Simulation summary

With HSE06, we obtain for BaLa₂Co (P-3m1) a cell volume V of 149.9 Å³ and a number of formula units Z of 1. With r2SCAN, we obtain for Zn2SnSiP4 (I-4) a volume of the unit cell of 331.2 Å³, a number of formula units Z of 2 and a volume per atom of 20.70 Å³. Calculations on BiSbSe3 (P21/m) with r2SCAN yield a cell volume of 307.9 Å³ and a number of atoms in the cell of 10. With LDA, we obtain for CuSn₂ (Fm-3m) a conventional cell volume (12 atoms) of 255.1 Å³. With r²SCAN+U, we obtain for V₃O₃F₂ (C2/c) a unit-cell volume of 355.2 Å³ and a number of formula units Z of 4. With r2SCAN, we obtain for La₂Rh₃SnGe₄ (P-4m2) a cell volume (Z = 1) of 197.4 Å³. With PBE+SOC, we obtain for rock-salt NaBr (Fm-3m) a cell volume V of 219.4 Å³ and a number of atoms in the cell of 8. With PBEsol, we obtain for Ba₃Ga₄Ge₂ (C2/m) a unit cell volume of 495.2 Å³ and a number of formula units Z of 2. With PBE, we obtain for RuCo5 (P2/m) a unit cell volume (6 atoms) of 68.83 Å³. Calculations on PdCl₂ (palladium(II) chloride) (Pa-3) with HISS yield a cell volume V of 227.3 Å³, a number of formula units Z of 4 and a volume per atom of 18.94 Å³. With PET-OMat-S (machine-learned potential), we obtain for Gd2S3-type yttrium oxide a unit-cell volume (Z = 4) of 260.5 Å³. Calculations on V₆SnSb (Pm-3) with r2SCAN yield a unit cell volume (8 atoms) of 119.1 Å³ and a volume per atom of 14.89 Å³. With PBE, we obtain for KCrSe₂ (R-3m) a volume of the conventional unit cell (hexagonal axes) of 286.4 Å³, a number of atoms in the cell of 12 and a volume per atom of 23.87 Å³. Calculations on YAu₄ (I4/mmm) with PBEsol yield a unit cell volume of 196.9 Å³ and a number of formula units Z of 2. Calculations on LaIrAl₂ (Cmcm) with r2SCAN yield a unit cell volume of 334.5 Å³ and a number of formula units Z of 4. Calculations on Sc₅Ga₃ (I4/mcm) with r2SCAN yield a unit cell volume (32 atoms) of 652.8 Å³ and a volume per atom of 20.40 Å³. Calculations on Au₃AlGa₂Te₆ (Cm) with PBEsol yield a volume of the conventional unit cell of 724.3 Å³ and a number of atoms in the cell of 24. With PET-MAD-S 1.6 (machine-learned potential), we obtain for Li₃InAl₂Te₆ (I-4) a cell volume (Z = 4) of 1491 Å³. With r2SCAN, we obtain for olivine-type Mg₂SiS₄ a volume of the conventional unit cell of 560.6 Å³ and a number of formula units Z of 4. Calculations on W4Si3Ge5 (Imm2) with PBEsol yield a cell volume of 343.8 Å³ and a number of formula units Z of 2. Calculations on CrAsO4 (P21/c) with r²SCAN+U+rVV10 yield a unit cell volume of 113.6 Å³ and a number of atoms in the cell of 12. Calculations on MgAg₂SnSe₄ (I-42m) with HSE06 yield a volume of the conventional unit cell (16 atoms) of 442.1 Å³ and a volume per atom of 27.63 Å³. Calculations on chalcopyrite cadmium silicon arsenide with r²SCAN0 yield a cell volume (Z = 4) of 377.3 Å³. With WC, we obtain for Sc₃InS₆ (R3) a unit cell volume (hexagonal axes) of 627.5 Å³ and a number of atoms in the cell of 30.